Computed values

ScPtAl5 in P4/mmm, no. 123 by r²SCAN => density of states at the Fermi energy including spin-orbit interaction 0.30 per eV per atom, spin-orbit-corrected cohesive energy E_coh 4.54 eV/atom
Ca3Au3Si in C2/m, no. 12 by r²SCAN => density of states at the Fermi energy including spin-orbit interaction 0.46 per eV per atom
CoPt15Zn4 in P4/mmm, no. 123 by r²SCAN => density of states at the Fermi energy including spin-orbit interaction 0.90 per eV per atom, spin-orbit-corrected cohesive energy E_coh 4.68 eV/atom
Ca3Ru4Sn4 in I-43m by r²SCAN => density of states at the Fermi energy including spin-orbit interaction 0.65 per eV per atom
ZrCoSn in F-43m by r²SCAN => density of states at the Fermi energy including spin-orbit interaction 1.02 per eV per atom
TaCoIrPt in Pmmm, no. 47 by r²SCAN => density of states at the Fermi energy including spin-orbit interaction 0.29 per eV per atom, spin-orbit-corrected cohesive energy E_coh 6.48 eV/atom
YbPtIn in P-62m, no. 189 by r²SCAN => density of states at the Fermi energy including spin-orbit interaction 1.66 per eV per atom
Rb2ScNp3O12 in R-3m by r²SCAN => density of states at the Fermi energy including spin-orbit interaction 0.53 per eV per atom